{"compound": "La3Ni2In7", "space_group": "Cmmm", "method": "r²SCAN", "lanthanum 5d density of states at the Fermi energy per eV per lanthanum atom": 0.79, "lanthanum 4f density of states at the Fermi energy per eV per lanthanum atom": 0.080, "nickel 3d density of states at the Fermi energy per eV per nickel atom": 0.55, "indium 5s density of states at the Fermi energy per eV per indium atom": 0.037, "indium 5p density of states at the Fermi energy per eV per indium atom": 0.38}
{"compound": "Y2Cu", "space_group": "C2/m", "method": "r²SCAN", "yttrium 4d density of states at the Fermi energy per eV per yttrium atom": 0.92, "copper 3d density of states at the Fermi energy per eV per copper atom": 0.072}